Calculated properties

- BaN$_{2}$O$_{2}$Si$_{2}$ (space group Pbcn), p-type conduction: r2SCAN + spin-orbit coupling (PF/τ)_max (300 K) 5.1 ×10¹⁰ W/(m K² s), (PF/τ)_max (600 K) 14 ×10¹⁰ W/(m K² s), (PF/τ)_max (900 K) 21 ×10¹⁰ W/(m K² s)